{"compound": "CuSeF", "space_group": "C2/m", "method": "HSE06", "sizes of the largest moments within atomic spheres (Cu) [μB]": 0.44, "sizes of the largest moments within atomic spheres (Se) [μB]": 0.22}
{"compound": "InFeKH6", "space_group": "P312", "method": "r2SCAN", "electrons per atom (filled shells, K 3p)": 6.0, "band centre from the valence band top (filled shells, K 3p) [eV]": -14.28, "electrons per atom (filled shells, Fe 3d)": 7.2, "band centre from the valence band top (filled shells, Fe 3d) [eV]": -0.89, "electrons per atom (filled shells, In 5s)": 1.0, "band centre from the valence band top (filled shells, In 5s) [eV]": -6.10}
{"compound": "silicon", "space_group": "Pbam", "method": "r2SCAN", "mean Bader charge (Si) [e]": 0.00}
{"compound": "MnBiBa2S5", "space_group": "Cmc2_1", "method": "r2SCAN+rVV10", "mean phonon frequency [cm-1]": 155, "Debye temperature of the mean phonon frequency [K]": 297, "widest phonon gap [cm-1]": 58, "zero point energy [meV/atom]": 28.8, "isochoric specific heat at 298 K [J/(g K)]": 0.303}
{"compound": "C9H6N3O7Tb", "space_group": "P-1", "method": "r2SCAN+rVV10", "bulk modulus [GPa]": 31}
{"compound": "Al2Ca2SrGe2", "space_group": "Immm", "method": "r2SCAN", "interband ε2 (3 eV)": 14, "interband ε2 (5 eV)": 5.6}
{"compound": "BABF", "space_group": "P-62c", "system": "fluorine vacancy defect", "method": "r2SCAN with HSE06 band edges", "remark": "further charges may be stable", "transition level above valence band (+1/0) [eV]": 6.05, "transition level below conduction band (+1/0) [eV]": 2.25, "transition level above valence band (0/-1) [eV]": 6.47, "transition level below conduction band (0/-1) [eV]": 1.83}
{"compound": "C8H6Se2", "space_group": "P2_1/c", "method": "r2SCAN+D3(BJ)", "remark": "doubtful: two programs disagree under rVV10", "electron effective mass [electron masses]": 2.25}
{"compound": "Rh2NiCo", "space_group": "P4/mmm", "method": "r2SCAN", "mean Bader charge (Co) [e]": 0.45, "mean Bader charge (Ni) [e]": 0.13, "mean Bader charge (Rh) [e]": -0.29}
{"compound": "NbTiN2", "space_group": "P6_3/mmc", "method": "r2SCAN", "volume [Å³ per atom]": 10.1}
{"compound": "GaNiSi(110) surface", "space_group": "F-43m", "system": "non-spin-polarized", "method": "r2SCAN", "work function [eV]": 4.84}
{"compound": "CuPt8La3", "space_group": "R3m", "method": "r2SCAN", "volume [Å³ per atom]": 19.2}
{"compound": "K3SnHF8", "space_group": "C2/c", "method": "r2SCAN", "electrons per atom (filled shells, H 1s)": 0.3, "band centre from the valence band top (filled shells, H 1s) [eV]": -4.50, "electrons per atom (filled shells, F 2p)": 5.7, "band centre from the valence band top (filled shells, F 2p) [eV]": -1.12}
{"compound": "CdZn4Se5", "space_group": "I-4m2", "system": "electrons", "method": "r2SCAN + SOC", "Seebeck coefficient at 900 K (doping 1e+18 per cm³) [μV/K]": -373, "Seebeck coefficient at 900 K (doping 1e+19 per cm³) [μV/K]": -189, "Seebeck coefficient at 900 K (doping 1e+20 per cm³) [μV/K]": -61}
{"compound": "Ag4Al3", "space_group": "P-1", "method": "r2SCAN", "states at the Fermi level per eV per atom of its element (Ag 4d)": 0.044, "states at the Fermi level per eV per atom of its element (Al 3p)": 0.27}
{"compound": "BeLiP", "space_group": "P4/nmm", "system": "evaluated at temperature T = 600 K", "method": "r2SCAN", "lattice thermal conductivity [W/(m K)]": 4.0, "isotopically pure lattice thermal conductivity [W/(m K)]": 4.0, "lattice thermal conductivity in 100 nm grains [W/(m K)]": 3.6, "lattice thermal diffusivity [mm²/s]": 1.3, "isochoric heat capacity [MJ/(m³ K)]": 3.00, "heat capacity weighted anharmonic linewidth percent of frequency": 5.9}
{"compound": "InCdDyCl6", "space_group": "P-31c", "method": "r2SCAN+rVV10", "electron mass (in the ab plane) [m_e]": 0.61, "electron mass (along c) [m_e]": 1.2}
{"compound": "TiHfSe4", "space_group": "P2/m", "system": "valence-band holes", "method": "HSE06 + SOC", "Seebeck coefficient at 300 K (doping 1e+18 per cm³) [μV/K]": 353, "Seebeck coefficient at 300 K (doping 1e+19 per cm³) [μV/K]": 178, "Seebeck coefficient at 300 K (doping 1e+20 per cm³) [μV/K]": 77, "Seebeck coefficient at 300 K (doping 1e+21 per cm³) [μV/K]": 25}
{"compound": "In4YCaO8", "space_group": "R3m", "method": "r2SCAN", "electrons per atom (filled shells, O 2p)": 5.0, "band centre from the Fermi level (filled shells, O 2p) [eV]": -5.02}
{"compound": "Ni3OF5", "space_group": "P1", "method": "r2SCAN+U", "distance to the next valence band of its spin [eV]": 0.18}
{"compound": "rubidium ditungstate", "space_group": "Pbam", "method": "r2SCAN", "energy above hull [meV/atom]": 8, "cohesive energy [eV/atom]": 5.77, "density [g/cm³]": 6.40, "formation energy with spin-orbit coupling [eV/atom]": -2.371}
{"compound": "Pt9PdV2", "space_group": "P4/mmm", "method": "r2SCAN", "mean spins with what they induce (V) [μB]": 0.86}
{"compound": "Ir(001)–Mg-ended cubic perovskite-structured KMgF3(001) interface", "method": "r2SCAN+rVV10", "spacing [Å]": 2.38}
{"compound": "Ru5Mg3P4", "space_group": "Pm", "method": "r2SCAN", "mean Bader charge (Mg) [e]": 1.64, "mean Bader charge (Ru) [e]": -0.40, "mean Bader charge (P) [e]": -0.73}